Simulation summary

When MgWO4 (magnesium tungstate) (Pbcn, #60) (at 600 K) is calculated with r2SCAN, the cubic anharmonic force as a percentage of the harmonic force at classical thermal displacements is 20, the percentage contribution of four-phonon processes to the scattering of heat-carrying phonons is 8 and the coherence contribution to lattice thermal conductivity in percent is 20. When Nb2TeS3 (Pm) is calculated with r2SCAN+rVV10 shifted to the HSE06 gap, the calculated optical absorption onset relative to Eg is 0.05 eV, the lowest photon energy with direct absorption coefficient α_dir ≥ 10 μm⁻¹ is 0.63 eV, the absorption coefficient at 589 nm from direct transitions is 11 per μm and the ideal solar cell efficiency η (thickness L = 0.5 μm, direct absorption) is 16.4 %. We ran SevenNet-l3i5 (machine-learned potential) on intermetallic MoCr3Rh4(100) (I4/mmm, #139) (9.3 Å film) (remark: not the ground state) and found that its γ_surf is 2.01 J m⁻². We ran HSEsol on intermetallic AgCuIn2Bi2(110) (F222, #22) (4.8 Å film) (remark: doubtful: it includes the strain energy of another functional's geometry) and found that its γ_surf is 0.45 J m⁻². When YAgSn2S4 (yttrium silver tin sulfide) (P2/m, #10) is calculated with PBEsol, the lowest zone-center optical phonon frequency (negative if imaginary) is -28.69 cm^-1. We ran r2SCAN on Mg3Sc2UN6 (magnesium scandium uranium nitride) (C2/m, #12) and found that its heat of formation is -1.57 eV atom⁻¹. We ran r2SCAN shifted to the HSE06 gap on lintisite (Na3LiTi2Si4O14·2H2O) and found that its principal refractive index at 589 nm (11° from a) is 1.71, its refractive index for 589 nm light polarised parallel to the b-axis is 1.72 and its principal refractive index at 589 nm (axis inclined 10° to c) is 1.74. We ran r2SCAN on Ag3NbO4 (silver niobium oxide) (C2/c, #15) and found that its bulk/shear modulus ratio is 4.54, its compressional wave velocity is 3.44 km/s, its vt is 1.42 km/s, its average sound speed v_avg is 1.60 km/s, its T_Debye is 192 K and its minimum lattice thermal conductivity κ_min is 0.56 W m-1 K-1. We ran r2SCAN with HSE06 band edges on a Mg-on-Al substitution in Ag2GaAlS4 (silver gallium aluminum sulfide) (I-4, #82) (in the growth that favours it most) (remark: further charges may be stable) and found that its energy of formation for net charge -1 with the electron chemical potential at the VBM is 1.53 eV. When TiMo2Sb (titanium molybdenum antimonide) (Ama2, #40) is calculated with r2SCAN, the density is 9.084 g/cm³, the avg. NN distance rNN is 2.607 Å, the cell parameter a is 5.127 Å, the lattice parameter b is 7.181 Å, the lattice constant c is 7.180 Å and the ⟨dNN⟩ (Mo site, 14-fold coordination) is 2.959 Å. We ran r2SCAN on Zn2In2O5 (zinc indium oxide) (P63/mmc, #194) and found that its frequency of the most intense IR-active phonon is 307 cm^-1, its intensity of the strongest IR band is 2546 km/mol, its total integrated IR intensity is 5116 km/mol and its frequency of the highest polar LO mode is 730 cm^-1. We ran PET-OMat-S (machine-learned potential) on intermetallic Nb2RuNi (P4/mmm, #123) and found that its lowest zone-center optical phonon frequency (negative if imaginary) is 109.2 cm^-1.